First-principles data

At the PET-OMat-S (machine-learned potential) level, MgCo6Sn6 (space group P6/mmm) shows a unit cell volume (13 atoms) of 211.3 Å³.
At the r2SCAN meta-GGA level, ZnAl2SiO6 (space group R3, rhombohedral) shows a unit cell volume (hexagonal axes) of 260.6 Å³, a number of atoms in the cell of 30 and a volume per atom of 8.687 Å³.